At the DFT (PBEsol) level, Ti3Au3Zn3AlGa2 [P-1] shows a mean density of states in a window of roughly ±0.4 eV centred on E_F of 0.587 states/eV per atom, a G_H of 62.11 GPa, a Hill-averaged Young's modulus of 161.6 GPa, a highest Γ-point phonon frequency of the simulation cell of 340.0 cm^-1, a ΔE_mix vs. Pmmm TiAuZnGa and Pmmm TiAuZnAl of 0.182 meV per atom and a ν (Hill average) of 0.301. At the r2SCAN meta-GGA level, ZrBaSi₃O₉ [#188] (absolute temperature 600 K) shows a median MFP of heat-carrying phonons of 8.0 nm, a median v_g of heat-carrying phonons of 2.9 km/s and a median lifetime of heat-carrying phonons of 3.3 ps. When MnO2 (P42/mnm) is measured, the density is 5.026 g/cm³ (pyrolusite, specific gravity). At the r2SCAN+U level, rutile MnO₂ shows an energy above the hull (EAH) of 0.0 meV per atom and a crystal density of 5.21 g/cc. At the r2SCAN+U level, UInI₆ [#148] shows a valence-band hole effective mass within the ab plane of 20 m0 and a hole effective mass along c of 8.1 m0. According to r2SCAN meta-GGA, VBaS₃ [#9] has a barium 5p occupation number per atom of 6.0, a VBM-referenced center of mass of the occupied Ba 5p partial DOS of -13.00 eV, a vanadium 3d occupation number per atom of 3.7, a VBM-referenced center of mass of the occupied V 3d partial DOS of -2.57 eV, a sulfur 3p occupation number per atom of 4.8 and a VBM-referenced center of mass of the occupied S 3p partial DOS of -2.82 eV. According to r2SCAN meta-GGA, SnGa₂Ir₂ [#60] has a total magnetic moment per atom of 0.00 μB per atom. At the r2SCAN meta-GGA level, Na5P3O10 [C2/c] shows an incompressibility of 43 GPa. According to r2SCAN meta-GGA, Bi₂ErO₄I [#123] has an upper limit of the phonon spectrum of 574 cm^-1, an average phonon frequency of 246 cm^-1, a Debye temperature θ_D from the average phonon frequency of 472 K, a largest phonon band gap of 0 cm^-1, a zero-point energy of 45.8 meV per atom and a heat capacity per unit mass at constant volume and 298 K of 0.221 J/g·K. According to r2SCAN meta-GGA, AcSr₂NaO₄ [#10] has an energy above the hull (EAH) of 49 meV per atom, a cohesive energy E_c of 5.28 eV per atom, a crystal density of 5.89 g/cc and a heat of formation with spin-orbit effects included of -2.837 eV per atom. At the r2SCAN meta-GGA level, K₂PdC₄N₄ [#14] (remark: without LO-TO splitting) shows a maximum zone-center phonon frequency (no LO-TO splitting) of 2213 cm^-1. At the r2SCAN meta-GGA level, ZnTi4N3 [P63/mmc] shows an interband ε_2 at 3 eV of 9.0 and an interband ε_2 at 5 eV of 8.7. According to r2SCAN+U, VCaSi₂O₆ [#15] (absolute temperature 300 K) has an upper cut-off frequency enclosing 50% of the integrated spectral thermal conductivity κ(ω) of 91 cm^-1 and an upper cut-off frequency enclosing 90% of the integrated spectral thermal conductivity κ(ω) of 285 cm^-1.